[r2SCAN] Hf3SiO8 in P-43m, at 600 K: lattice heat conductivity = 3.4 W/mK, monoisotopic lattice thermal conductivity = 3.4 W/mK, lattice thermal conductivity κL for 100 nm grains = 2.9 W/mK, phononic thermal diffusivity = 0.95 mm²/s, constant-volume volumetric heat capacity ρc_v = 3.59 MJ/(m³ K), heat-capacity-weighted anharmonic phonon linewidth as a percentage of frequency = 4.0